DFT results

Crystal; Space group; Case; Method; Electron mobility (μe) of the cell's absorber [cm²/Vs]; Hole mobility in the cell [cm²/Vs]
Bi2LaCs3Se6; C2/m; light: 520, lifetime: 1, gap: HSE06, bands: semilocal; AMSET (on r2SCAN's bands); 4.8; 3.3
Ba4Sb2Te; I-42d; light: 638, lifetime: 1, gap: HSE06, bands: semilocal; AMSET (on r2SCAN's bands); 20.5; 35.1
ordered Mg0.5Zn0.5Te; P-4m2; light: 520, lifetime: 1, gap: HSE06, bands: semilocal; AMSET (on r2SCAN's bands); 308.0; 35.9
ordered AgTe0.5S1.5; Cc; -; AMSET (on r2SCAN's bands); 34.3; 9.4